Calculated properties

Ga2SiTe (#122) | r²SCAN+rVV10 and r²SCAN | hole Fröhlich parameter αh: 0.168 | binding energy of the hole polaron: 4.1 meV | polaron mass for holes: 0.27 m0 | effective LO phonon energy ħω_LO: 24 meV
Nb2Ir2GaSb (#122) | r2SCAN | hole Fröhlich parameter αh: 0.237 | binding energy of the hole polaron: 7.3 meV | polaron mass for holes: 0.46 m0 | effective LO phonon energy ħω_LO: 31 meV
CaMgO2 (Pmmn) | r2SCAN | hole Fröhlich parameter αh: 4.68 | binding energy of the hole polaron: 324 meV | effective LO phonon energy ħω_LO: 64 meV
Ag3TaTe4 (P-43m) | r²SCAN+rVV10 and r²SCAN | hole Fröhlich parameter αh: 0.242 | binding energy of the hole polaron: 3.3 meV | polaron mass for holes: 0.60 m0 | effective LO phonon energy ħω_LO: 14 meV